First-principles data

[r2SCAN] TiCrGaC (P-6m2): average imaginary part of the interband relative permittivity (800–2500 nm) = 27
[r2SCAN+U] Mg₂FeAsO₆ (R3, No. 146), at a temperature of 300 K: upper cut-off frequency enclosing 50% of the integrated spectral thermal conductivity κ(ω) = 96 cm^-1, upper cut-off frequency enclosing 90% of the integrated spectral thermal conductivity κ(ω) = 189 cm^-1
[r2SCAN] calcium magnesium fluoride (CaMg₂F₆) (C2/m, No. 12): shear elastic modulus = 34.7 GPa, E-modulus = 89.7 GPa, ν = 0.29, ρ = 2.87 g/cm^3, incompressibility K = 71.4 GPa, universal anisotropic index = 1.3
[r2SCAN] cubic tungsten monocarbide: total magnetic moment per atom = 0.00 μB/atom
[r2SCAN+rVV10] C₁₂H₁₆Br₂N₂Na₂O₇S₂ (C2, No. 5): mean Bader effective charge Q_B of Na = 0.90 e, mean Bader effective charge Q_B of C = -0.06 e, mean Bader effective charge Q_B of O = -1.34 e, mean Bader effective charge Q_B of N = -1.29 e, mean Bader effective charge Q_B of H = 0.27 e, mean Bader effective charge Q_B of S = 3.18 e
[r2SCAN] Hf₃TaZn₂ intermetallic (P4/mmm, No. 123): N_5d(E_F) of Hf in states/(eV·Hf atom) = 0.80, N_5d(E_F) of Ta in states/(eV·Ta atom) = 1.00, N_3d(E_F) of Zn in states/(eV·Zn atom) = 0.015
[r2SCAN] bismuth rhodium titanium oxide (BiRhTiO₆) (P312, No. 149), at a temperature of 600 K: upper cut-off frequency enclosing 50% of the integrated spectral thermal conductivity κ(ω) = 61 cm^-1, upper cut-off frequency enclosing 90% of the integrated spectral thermal conductivity κ(ω) = 165 cm^-1
[r2SCAN+U] manganese indium fluoride (MnIn₂F₄) (I4/mmm, No. 139): separation of the two highest valence bands in the VBM spin channel = 0.27 eV
[r2SCAN] Pd₂GaBi intermetallic (Pmmn, No. 59): g(E_F) = 0.38 per eV per atom
[r2SCAN] BiAlGeO5 (C2/c): E_f = -2.12 eV per atom
[PBEsol+DMFT] A15 Ti₃Au: max. long-lived d moment (PM state) = 0.195 μB, largest instantaneous d-shell moment m_inst = 1.666 μB, m*/m_band = 1.226
[r2SCAN] Cd₂SnSiP₄ (I-4, No. 82), (102) surface: surface energy σ = 0.77 J m-2
[MACE-MPA-0 (machine-learned potential)] Hf₃Fe intermetallic (Pnma, No. 62): frequency of the lowest Γ-point optical mode (negative values denote imaginary frequencies) = 41.68 cm^-1
[MACE-MPA-0 (machine-learned potential)] Ba₄PtAg₂ intermetallic (P-1, No. 2), neutral Ag-site vacancy, 35-atom supercell, elemental reference states: formation energy E_f = 0.58 eV
[r2SCAN] TlPr2MnTe5 (P1): ρ = 6.44 g/cm^3, energy relative to competing phases = 42 meV per atom, electronic DOS g(E_F) = 0.02 per eV per atom
[r2SCAN+rVV10 shifted to the HSE06 gap] CeNdH₂Br₄ (P-6m2, No. 187): refractive index in the long-wavelength limit = 1.89, electronic part of the relative permittivity (ε_el) = 3.57, refractive index at a wavelength of 589 nm = 1.92, optical birefringence (λ → ∞) = 0.071, birefringence (λ = 589 nm) = 0.079, Abbe no. = 44
[r2SCAN] Ca₃LaZn₄ intermetallic (P4/mmm, No. 123): bulk modulus K = 40 GPa
[r2SCAN] La₅Au₂Bi intermetallic (I4/mcm, No. 140): d ln μ/d ln V of the magnetic moment μ = -0.29, incompressibility K = 49.6 GPa
[r2SCAN+U] lithium iron niobium oxide (Li₄FeNbO₆) (C2, No. 5): distance to the convex hull = 27 meV per atom, ρ = 4.09 g/cm^3
[r2SCAN] tungsten boride (W₃B) (Cmcm, No. 63) (remark: metallic, and in good metals electrons carry most of the heat): ratio of bulk to shear moduli (K/G) = 2.41, speed of sound (longitudinal) = 5.42 km s⁻¹, transverse sound velocity = 2.80 km s⁻¹, average elastic wave velocity v_m = 3.14 km s⁻¹, T_D = 394 K, minimum lattice contribution to the thermal conductivity = 1.1 W m-1 K-1
[r2SCAN] LaCoGeSi₂ (I4mm, No. 107): real part of the dielectric constant at a wavelength of 633 nm = 4.8, imaginary permittivity ε″ at 633 nm = 25
[r2SCAN] ScNiRu intermetallic (Imma, No. 74): unscreened plasma energy of the conduction electrons = 4.02 eV, smallest eigenvalue of the unscreened plasma frequency tensor = 3.14 eV, lowest bulk plasmon energy = 10.13 eV, localised surface plasmon Q factor (−ε_1/ε_2) for 633 nm light = 0.23, solar-weighted absorptance of an optically thick sample = 34 %, luminous transmittance T_lum for a 10 nm thin film = 15 %
[r2SCAN] molybdenum rhenium silicide (Mo₄ReSi₃) (I4/mcm, No. 140), (112) surface: surface energy σ = 2.52 J m-2
[r2SCAN+rVV10 with HSE06 band edges] tetragonal ZrO₂(100) on top of tetragonal SnO(001): valence-band offset (ZrO₂ minus SnO) = -2.92 eV, conduction-band offset (ZrO₂ minus SnO) = 2.53 eV